Calculated properties

r²SCAN run on SnNi2AuIn2 (space group Cmmm) finished: unit cell volume = 225.2 Å³, number of atoms in the cell = 12
PET-OMat-S (machine-learned potential) run on TaNbC (space group P-3m1) finished: cell volume (6 atoms) = 84.76 Å³
DFT-LDA run on GaAl3SbAs3 (space group R3m) finished: unit cell volume (hexagonal axes) = 570.0 Å³, number of atoms in the cell = 24
r²SCAN run on ZnRu3Si2 (space group P4/mmm) finished: unit cell volume (Z = 1) = 76.14 Å³
r²SCAN run on ZrTl2F6 (space group P-3m1) finished: conventional cell volume (9 atoms) = 155.9 Å³, volume per atom = 17.32 Å³
r²SCAN run on ordered LaGa1.5Al2.5 (space group Ibam) finished: unit cell volume = 826.8 Å³, number of atoms in the cell = 40, volume per atom = 20.67 Å³
GGA-PBEsol run on Sn5Se7 (space group C2/m) finished: unit cell volume (24 atoms) = 624.4 Å³, volume per atom = 26.02 Å³
SCC-DFTB (tight binding) run on 4H-silver finished: cell volume V = 77.12 Å³, number of atoms in the cell = 4, volume per atom = 19.28 Å³
r²SCAN run on antiferroelectric orthorhombic lead hafnate finished: unit cell volume = 564.0 Å³, number of formula units Z = 8
GFN1-xTB (tight binding) run on ordered ZrSe0.25S0.75 (space group I4mm) finished: cell volume (16 atoms) = 326.5 Å³, volume per atom = 20.41 Å³
SevenNet-l3i5 (machine-learned potential) run on Nb2CrCN2 (space group Immm) finished: unit cell volume (12 atoms) = 124.7 Å³
r2SCAN+rVV10 run on In3Cu8Zr (space group R3m) finished: conventional cell volume (hexagonal axes, 36 atoms) = 519.1 Å³, volume per atom = 14.42 Å³
GGA-PBEsol run on LaCd2HgSi (space group I4mm) finished: unit cell volume (10 atoms) = 225.6 Å³
r²SCAN run on niobium phosphide (NbP) (space group I41md) finished: unit cell volume = 127.7 Å³, number of atoms in the cell = 8
GGA-PBEsol run on V4MoAl (space group P4/mmm) finished: unit cell volume (Z = 1) = 81.81 Å³, volume per atom = 13.64 Å³
r²SCAN run on Sn12Pd4Sr (space group Im-3) finished: cell volume = 852.4 Å³, number of formula units Z = 2